Computed values

Ti₇VN₈ (space group Fm3̄m) | DFT (r2SCAN) | lattice vibrational entropy at 50 K 3 J/(mol K) | lattice vibrational entropy at 100 K 37 J/(mol K) | lattice vibrational entropy at 200 K 141 J/(mol K) | lattice vibrational entropy at 298 K 245 J/(mol K) | lattice vibrational entropy at 600 K 480 J/(mol K) | lattice vibrational entropy at 1000 K 672 J/(mol K)
Al₂CO (space group P4̄m2) | DFT (r2SCAN) | lattice vibrational entropy at 50 K 0.8 J/(mol K) | lattice vibrational entropy at 100 K 6.4 J/(mol K) | lattice vibrational entropy at 200 K 27.2 J/(mol K) | lattice vibrational entropy at 298 K 49.6 J/(mol K) | lattice vibrational entropy at 600 K 104.4 J/(mol K) | lattice vibrational entropy at 1000 K 151.6 J/(mol K)
W₂NCl₈ (space group P1̄) | r2SCAN+U+rVV10 | lattice vibrational entropy at 50 K 56 J/(mol K) | lattice vibrational entropy at 100 K 135 J/(mol K) | lattice vibrational entropy at 200 K 266 J/(mol K) | lattice vibrational entropy at 298 K 360 J/(mol K) | lattice vibrational entropy at 600 K 539 J/(mol K) | lattice vibrational entropy at 1000 K 676 J/(mol K)
alpha-Cu₂V₂O₇ | DFT (r2SCAN) | lattice vibrational entropy at 50 K 24 J/(mol K) | lattice vibrational entropy at 100 K 69 J/(mol K) | lattice vibrational entropy at 200 K 160 J/(mol K) | lattice vibrational entropy at 298 K 233 J/(mol K) | lattice vibrational entropy at 600 K 393 J/(mol K) | lattice vibrational entropy at 1000 K 525 J/(mol K)
AlSiTe (space group R3̄m) | r2SCAN+rVV10 | lattice vibrational entropy at 50 K 11.1 J/(mol K) | lattice vibrational entropy at 100 K 30.0 J/(mol K) | lattice vibrational entropy at 200 K 63.0 J/(mol K) | lattice vibrational entropy at 298 K 87.6 J/(mol K) | lattice vibrational entropy at 600 K 136.5 J/(mol K) | lattice vibrational entropy at 1000 K 174.0 J/(mol K)
HfZrSi₂O₈ (space group I4̄m2) | DFT (r2SCAN) | lattice vibrational entropy at 50 K 6 J/(mol K) | lattice vibrational entropy at 100 K 32 J/(mol K) | lattice vibrational entropy at 200 K 107 J/(mol K) | lattice vibrational entropy at 298 K 176 J/(mol K) | lattice vibrational entropy at 600 K 340 J/(mol K) | lattice vibrational entropy at 1000 K 480 J/(mol K)
C8H10MnN12 (space group P-1) | r2SCAN+rVV10 | lattice vibrational entropy at 50 K 40 J/(mol K) | lattice vibrational entropy at 100 K 118 J/(mol K) | lattice vibrational entropy at 200 K 257 J/(mol K) | lattice vibrational entropy at 298 K 372 J/(mol K) | lattice vibrational entropy at 600 K 663 J/(mol K) | lattice vibrational entropy at 1000 K 955 J/(mol K)
Sr3CaO4 (space group Pm-3m) | DFT (r2SCAN) | lattice vibrational entropy at 50 K 13.6 J/(mol K) | lattice vibrational entropy at 100 K 58.4 J/(mol K) | lattice vibrational entropy at 200 K 147.2 J/(mol K) | lattice vibrational entropy at 298 K 213.6 J/(mol K) | lattice vibrational entropy at 600 K 344.8 J/(mol K) | lattice vibrational entropy at 1000 K 444.8 J/(mol K)
Y2Si2O7 (space group P21/m) | DFT (r2SCAN) | lattice vibrational entropy at 50 K 9 J/(mol K) | lattice vibrational entropy at 100 K 40 J/(mol K) | lattice vibrational entropy at 200 K 116 J/(mol K) | lattice vibrational entropy at 298 K 183 J/(mol K) | lattice vibrational entropy at 600 K 334 J/(mol K) | lattice vibrational entropy at 1000 K 464 J/(mol K)
C₄H₁₁GaN₂S₂ (space group P2₁/c) | r2SCAN+rVV10 | lattice vibrational entropy at 50 K 28 J/(mol K) | lattice vibrational entropy at 100 K 72 J/(mol K) | lattice vibrational entropy at 200 K 148 J/(mol K) | lattice vibrational entropy at 298 K 212 J/(mol K) | lattice vibrational entropy at 600 K 372 J/(mol K) | lattice vibrational entropy at 1000 K 544 J/(mol K)
CuZnRhO₄ (space group Imma) | DFT (r2SCAN) | lattice vibrational entropy at 50 K 5.6 J/(mol K) | lattice vibrational entropy at 100 K 25.9 J/(mol K) | lattice vibrational entropy at 200 K 77.7 J/(mol K) | lattice vibrational entropy at 298 K 125.3 J/(mol K) | lattice vibrational entropy at 600 K 230.3 J/(mol K) | lattice vibrational entropy at 1000 K 315.7 J/(mol K)
Y₃AgGeS₇ (space group P6₃) | DFT (r2SCAN) | lattice vibrational entropy at 50 K 36 J/(mol K) | lattice vibrational entropy at 100 K 118 J/(mol K) | lattice vibrational entropy at 200 K 263 J/(mol K) | lattice vibrational entropy at 298 K 366 J/(mol K) | lattice vibrational entropy at 600 K 565 J/(mol K) | lattice vibrational entropy at 1000 K 716 J/(mol K)
Nd3CuSiS7 (space group P63) | DFT (r2SCAN) | lattice vibrational entropy at 50 K 34 J/(mol K) | lattice vibrational entropy at 100 K 110 J/(mol K) | lattice vibrational entropy at 200 K 250 J/(mol K) | lattice vibrational entropy at 298 K 352 J/(mol K) | lattice vibrational entropy at 600 K 548 J/(mol K) | lattice vibrational entropy at 1000 K 698 J/(mol K)
Cu₂ZnO₄ (space group I4₁/amd) | DFT (r2SCAN) | lattice vibrational entropy at 50 K 9.1 J/(mol K) | lattice vibrational entropy at 100 K 33.6 J/(mol K) | lattice vibrational entropy at 200 K 86.8 J/(mol K) | lattice vibrational entropy at 298 K 133.7 J/(mol K) | lattice vibrational entropy at 600 K 236.6 J/(mol K) | lattice vibrational entropy at 1000 K 321.3 J/(mol K)
Ca₄HoO(BO₃)₃ (space group Cm) | DFT (r2SCAN) | lattice vibrational entropy at 50 K 22 J/(mol K) | lattice vibrational entropy at 100 K 81 J/(mol K) | lattice vibrational entropy at 200 K 212 J/(mol K) | lattice vibrational entropy at 298 K 324 J/(mol K) | lattice vibrational entropy at 600 K 571 J/(mol K) | lattice vibrational entropy at 1000 K 779 J/(mol K)
Hf₅Si₄ (space group P4₁2₁2) | DFT (r2SCAN) | lattice vibrational entropy at 50 K 23.4 J/(mol K) | lattice vibrational entropy at 100 K 82.8 J/(mol K) | lattice vibrational entropy at 200 K 188.1 J/(mol K) | lattice vibrational entropy at 298 K 264.6 J/(mol K) | lattice vibrational entropy at 600 K 412.2 J/(mol K) | lattice vibrational entropy at 1000 K 525.6 J/(mol K)
AgAsS (space group Pnma) | DFT (r2SCAN) | lattice vibrational entropy at 50 K 23.7 J/(mol K) | lattice vibrational entropy at 100 K 50.7 J/(mol K) | lattice vibrational entropy at 200 K 90.9 J/(mol K) | lattice vibrational entropy at 298 K 117.9 J/(mol K) | lattice vibrational entropy at 600 K 168.3 J/(mol K) | lattice vibrational entropy at 1000 K 206.1 J/(mol K)
SrV₄O₁₀ (space group P1̄) | r2SCAN+U | lattice vibrational entropy at 50 K 15 J/(mol K) | lattice vibrational entropy at 100 K 63 J/(mol K) | lattice vibrational entropy at 200 K 174 J/(mol K) | lattice vibrational entropy at 298 K 272 J/(mol K) | lattice vibrational entropy at 600 K 489 J/(mol K) | lattice vibrational entropy at 1000 K 669 J/(mol K)
Ni₂In₃ (space group P3̄m1) | DFT (r2SCAN) | lattice vibrational entropy at 50 K 21.5 J/(mol K) | lattice vibrational entropy at 100 K 69.0 J/(mol K) | lattice vibrational entropy at 200 K 141.0 J/(mol K) | lattice vibrational entropy at 298 K 188.0 J/(mol K) | lattice vibrational entropy at 600 K 273.5 J/(mol K) | lattice vibrational entropy at 1000 K 336.5 J/(mol K)
SrYCuS3 (space group P21/m) | DFT (r2SCAN) | lattice vibrational entropy at 50 K 18.6 J/(mol K) | lattice vibrational entropy at 100 K 63.0 J/(mol K) | lattice vibrational entropy at 200 K 140.4 J/(mol K) | lattice vibrational entropy at 298 K 194.4 J/(mol K) | lattice vibrational entropy at 600 K 295.2 J/(mol K) | lattice vibrational entropy at 1000 K 370.8 J/(mol K)
LaNi (space group Cmcm) | DFT (r2SCAN) | lattice vibrational entropy at 50 K 19.0 J/(mol K) | lattice vibrational entropy at 100 K 44.8 J/(mol K) | lattice vibrational entropy at 200 K 76.8 J/(mol K) | lattice vibrational entropy at 298 K 96.2 J/(mol K) | lattice vibrational entropy at 600 K 130.8 J/(mol K) | lattice vibrational entropy at 1000 K 156.2 J/(mol K)
W5Si3-type V₅Si₃ | DFT (r2SCAN) | lattice vibrational entropy at 50 K 4.0 J/(mol K) | lattice vibrational entropy at 100 K 30.4 J/(mol K) | lattice vibrational entropy at 200 K 104.0 J/(mol K) | lattice vibrational entropy at 298 K 166.4 J/(mol K) | lattice vibrational entropy at 600 K 293.6 J/(mol K) | lattice vibrational entropy at 1000 K 392.8 J/(mol K); vs experiment: standard entropy = 208.78 J/(mol K) (298 K)
Sr2ZnSbN (space group P21/m) | r2SCAN+rVV10 | lattice vibrational entropy at 50 K 22.0 J/(mol K) | lattice vibrational entropy at 100 K 65.5 J/(mol K) | lattice vibrational entropy at 200 K 132.0 J/(mol K) | lattice vibrational entropy at 298 K 176.5 J/(mol K) | lattice vibrational entropy at 600 K 260.0 J/(mol K) | lattice vibrational entropy at 1000 K 322.5 J/(mol K)
YRh₂B₂C (space group I4/mmm) | DFT (r2SCAN) | lattice vibrational entropy at 50 K 10.2 J/(mol K) | lattice vibrational entropy at 100 K 37.2 J/(mol K) | lattice vibrational entropy at 200 K 90.6 J/(mol K) | lattice vibrational entropy at 298 K 133.2 J/(mol K) | lattice vibrational entropy at 600 K 222.6 J/(mol K) | lattice vibrational entropy at 1000 K 294.6 J/(mol K)
Cs₂KVF₆ (space group R3̄m) | r2SCAN+U | lattice vibrational entropy at 50 K 50 J/(mol K) | lattice vibrational entropy at 100 K 127 J/(mol K) | lattice vibrational entropy at 200 K 249 J/(mol K) | lattice vibrational entropy at 298 K 334 J/(mol K) | lattice vibrational entropy at 600 K 498 J/(mol K) | lattice vibrational entropy at 1000 K 623 J/(mol K)
Mg₂Al₂Te₂S₃ (space group P3̄m1) | r2SCAN+rVV10 | lattice vibrational entropy at 50 K 27.9 J/(mol K) | lattice vibrational entropy at 100 K 86.4 J/(mol K) | lattice vibrational entropy at 200 K 192.6 J/(mol K) | lattice vibrational entropy at 298 K 270.0 J/(mol K) | lattice vibrational entropy at 600 K 418.5 J/(mol K) | lattice vibrational entropy at 1000 K 531.0 J/(mol K)
Y3In5O12 (space group Ia-3d) | DFT (r2SCAN) | lattice vibrational entropy at 50 K 34 J/(mol K) | lattice vibrational entropy at 100 K 126 J/(mol K) | lattice vibrational entropy at 200 K 306 J/(mol K) | lattice vibrational entropy at 298 K 454 J/(mol K) | lattice vibrational entropy at 600 K 762 J/(mol K) | lattice vibrational entropy at 1000 K 1008 J/(mol K)
L12 TiAl₃ (space group Pm3̄m) | DFT (r2SCAN) | lattice vibrational entropy at 50 K 2.0 J/(mol K) | lattice vibrational entropy at 100 K 15.6 J/(mol K) | lattice vibrational entropy at 200 K 55.2 J/(mol K) | lattice vibrational entropy at 298 K 87.6 J/(mol K) | lattice vibrational entropy at 600 K 152.4 J/(mol K) | lattice vibrational entropy at 1000 K 202.4 J/(mol K); vs experiment: TiAl3 (γ, I4/mmm): standard entropy = 94.6 J/(mol K) (298 K)
LaAgMgTe₃ (space group P2₁/m) | r2SCAN+rVV10 | lattice vibrational entropy at 50 K 46.2 J/(mol K) | lattice vibrational entropy at 100 K 115.8 J/(mol K) | lattice vibrational entropy at 200 K 207.6 J/(mol K) | lattice vibrational entropy at 298 K 265.2 J/(mol K) | lattice vibrational entropy at 600 K 368.4 J/(mol K) | lattice vibrational entropy at 1000 K 444.0 J/(mol K)
PrV2O6(IO3) (space group Pbcm) | DFT (r2SCAN) | lattice vibrational entropy at 50 K 21 J/(mol K) | lattice vibrational entropy at 100 K 75 J/(mol K) | lattice vibrational entropy at 200 K 183 J/(mol K) | lattice vibrational entropy at 298 K 270 J/(mol K) | lattice vibrational entropy at 600 K 460 J/(mol K) | lattice vibrational entropy at 1000 K 616 J/(mol K)
Mg₂Cd₃Se₅ (space group I4̄m2) | r2SCAN+rVV10 | lattice vibrational entropy at 50 K 67 J/(mol K) | lattice vibrational entropy at 100 K 158 J/(mol K) | lattice vibrational entropy at 200 K 295 J/(mol K) | lattice vibrational entropy at 298 K 386 J/(mol K) | lattice vibrational entropy at 600 K 555 J/(mol K) | lattice vibrational entropy at 1000 K 682 J/(mol K)
MgHgSn₂As₄ (space group I4̄) | r2SCAN+rVV10 | lattice vibrational entropy at 50 K 56.0 J/(mol K) | lattice vibrational entropy at 100 K 127.2 J/(mol K) | lattice vibrational entropy at 200 K 236.0 J/(mol K) | lattice vibrational entropy at 298 K 308.8 J/(mol K) | lattice vibrational entropy at 600 K 444.0 J/(mol K) | lattice vibrational entropy at 1000 K 544.8 J/(mol K)